Calculated properties

At the r2SCAN+U level, maricite NaFePO4 shows a Na root mean square displacement (1D RMSD) at 0 K of 0.065 Å, a Fe root mean square displacement (1D RMSD) at 0 K of 0.046 Å, a P root mean square displacement (1D RMSD) at 0 K of 0.040 Å and an O root mean square displacement (1D RMSD) at 0 K of 0.059 Å.
According to r2SCAN+rVV10, the holmium selenide Ho2Se3 in Fddd has a Ho root mean square displacement (1D RMSD) at 0 K of 0.035 Å and a Se root mean square displacement (1D RMSD) at 0 K of 0.042 Å.
According to DFT (r2SCAN), IrF3 in R-3c has an Ir root mean square displacement (1D RMSD) at 0 K of 0.028 Å and a F root mean square displacement (1D RMSD) at 0 K of 0.058 Å.
At the DFT (r2SCAN) level, Cu2MgGeSe4 in I-42m shows a Cu root mean square displacement (1D RMSD) at 0 K of 0.054 Å, a Mg root mean square displacement (1D RMSD) at 0 K of 0.062 Å, a Ge root mean square displacement (1D RMSD) at 0 K of 0.042 Å and a Se root mean square displacement (1D RMSD) at 0 K of 0.044 Å.
According to DFT (r2SCAN), Ca2PtGe3 in P6/mmm has a Ca root mean square displacement (1D RMSD) at 0 K of 0.054 Å, a Pt root mean square displacement (1D RMSD) at 0 K of 0.033 Å and a Ge root mean square displacement (1D RMSD) at 0 K of 0.043 Å.
According to DFT (r2SCAN), Li-natrolite (Li2Al2Si3O10·2H2O) has a Li root mean square displacement (1D RMSD) at 0 K of 0.101 Å, an Al root mean square displacement (1D RMSD) at 0 K of 0.046 Å, a H root mean square displacement (1D RMSD) at 0 K of 0.156 Å, a Si root mean square displacement (1D RMSD) at 0 K of 0.043 Å and an O root mean square displacement (1D RMSD) at 0 K of 0.065 Å.
According to DFT (r2SCAN), the copper silicide Cu3Si in I4/mmm has a Cu root mean square displacement (1D RMSD) at 0 K of 0.043 Å and a Si root mean square displacement (1D RMSD) at 0 K of 0.051 Å.
According to DFT (r2SCAN), aluminate sodalite Sr4Al6O12S has a Sr root mean square displacement (1D RMSD) at 0 K of 0.045 Å, an Al root mean square displacement (1D RMSD) at 0 K of 0.044 Å, an O root mean square displacement (1D RMSD) at 0 K of 0.063 Å and a S root mean square displacement (1D RMSD) at 0 K of 0.059 Å.
According to DFT (r2SCAN), B1 LiH has a Li root mean square displacement (1D RMSD) at 0 K of 0.088 Å and a H root mean square displacement (1D RMSD) at 0 K of 0.141 Å.
At the r2SCAN+rVV10 level, the barium silver phosphide Ba2AgP in R-3m shows a Ba root mean square displacement (1D RMSD) at 0 K of 0.043 Å, an Ag root mean square displacement (1D RMSD) at 0 K of 0.059 Å and a P root mean square displacement (1D RMSD) at 0 K of 0.060 Å.
According to DFT (r2SCAN), the potassium gallium hydride KGaH4 in Pnma has a K root mean square displacement (1D RMSD) at 0 K of 0.073 Å, a Ga root mean square displacement (1D RMSD) at 0 K of 0.059 Å and a H root mean square displacement (1D RMSD) at 0 K of 0.170 Å.
At the DFT (r2SCAN) level, SnGeO3 in C2/c shows a Sn root mean square displacement (1D RMSD) at 0 K of 0.038 Å, a Ge root mean square displacement (1D RMSD) at 0 K of 0.036 Å and an O root mean square displacement (1D RMSD) at 0 K of 0.064 Å.
At the DFT (r2SCAN) level, the indium vanadium oxide InVO4 in Pnc2 shows an In root mean square displacement (1D RMSD) at 0 K of 0.033 Å, a V root mean square displacement (1D RMSD) at 0 K of 0.038 Å and an O root mean square displacement (1D RMSD) at 0 K of 0.056 Å.
According to DFT (r2SCAN), the copper zinc tin sulfide Cu2ZnSnS4 in I-42m has a Cu root mean square displacement (1D RMSD) at 0 K of 0.053 Å, a Zn root mean square displacement (1D RMSD) at 0 K of 0.048 Å, a Sn root mean square displacement (1D RMSD) at 0 K of 0.038 Å and a S root mean square displacement (1D RMSD) at 0 K of 0.050 Å.
At the r2SCAN+U level, the calcium chromium fluoride CaCrF6 in R-3 shows a Ca root mean square displacement (1D RMSD) at 0 K of 0.054 Å, a Cr root mean square displacement (1D RMSD) at 0 K of 0.044 Å and a F root mean square displacement (1D RMSD) at 0 K of 0.072 Å.
According to r2SCAN+U, the bismuth chromium tungsten oxide BiCrWO6 in P42nm has a Bi root mean square displacement (1D RMSD) at 0 K of 0.031 Å, a Cr root mean square displacement (1D RMSD) at 0 K of 0.037 Å, a W root mean square displacement (1D RMSD) at 0 K of 0.026 Å and an O root mean square displacement (1D RMSD) at 0 K of 0.057 Å.